Simulation summary

[r²SCAN+U+rVV10] K₂NiCoCl₆ (space group P4/mmm): maximum atomic magnetic moment μ_max = 2.62 μB, μ_0M_s = 0.00 T, energy gain of the FM state over the most stable alternative spin configuration = -119 meV per magnetic atom
[PBEsol] NbMoCN (space group P3m1): lowest zone-centre optic mode frequency (negative when imaginary) = 203.7 cm-1, phonon contribution to the basal-plane electrical resistivity at 300 K = 28.48 μΩ cm, phonon contribution to the c-axis resistivity at 300 K = 32.14 μΩ cm, electron-phonon coupling constant λ = 0.313, mean free path of electrons at 300 K = 7.657 nm
[rev-vdW-DF2] ordered Hg₀.₅Zn₀.₅I₂ (space group P4̄m2): atomic volume = 38 Å3/atom
[r²SCAN] CaIn₂ (space group P6₃/mmc): E_f = -0.6 eV per atom
[PBE] TaMo₃ (space group P4/mmm), with the lattice vectors of WMo₃ (remark: doubtful): average DOS within approximately ±0.2 eV of the Fermi level = 0.518 states/eV per atom
[r²SCAN] BaPd2Sb2 (space group P4/nmm): atomic volume = 25 Å3/atom
[r²SCAN+rVV10] Li₇CBr₃ (space group P6/mmm): density = 2.33 g/cm3, formation energy ΔEcp relative to the most competing phases = 356 meV per atom, cohesive energy per atom = 2.75 eV per atom
[LDA] MgZnS2 (space group P-4m2): θD^el = 348.5 K
[rev-vdW-DF2] NbMoS₄ (space group Pm): density = 4.79 g/cm3, formation energy ΔEcp relative to the most competing phases = 8 meV per atom, Fermi-level density of states = 0.46 per eV per atom
[r²SCAN+rVV10] Li₃Bi₃Se₂S₄ (space group C2/m) (remark: without LO-TO splitting): ω_max(Γ) = 276 cm-1
[r²SCAN+rVV10] Tl2Cu2HfTe4 (space group P42/mcm): density = 7.77 g/cm3, formation energy ΔEcp relative to the most competing phases = 36 meV per atom, cohesive energy per atom = 3.75 eV per atom
[PBEsol] Mg2H3F (space group Imma): density = 1.897 g/cm3, mean distance to the closest neighbouring atom = 1.935 angstrom, a = 6.060 angstrom, cell parameter along the b axis = 6.325 angstrom, cell parameter along the c axis = 6.454 angstrom, average bond length from F to its 3 closest atoms = 1.985 angstrom
[PBEsol] PdS (space group P42/mmc): single-crystal elastic constant C44 = 12.93 GPa, Poisson's ratio from the Hill-averaged bulk and shear moduli = 0.417, speed of sound (longitudinal, polycrystalline) = 4.780 km/s, S-wave velocity of the polycrystalline material = 1.803 km/s, θD^el = 230.4 K
[PBE+rVV10L] ZrS2, sheet, two layers, parallel, S over a deeper S: calculated minimum direct band gap = 1.635 eV
[PBE] Na₄H(OH)₃ (space group Pm): density = 1.54 g/cm3, cohesive energy per atom = 3.17 eV per atom
[HSE06] Hf₂PoBr₆ (space group C2/m): calculated Eg = 1.7 eV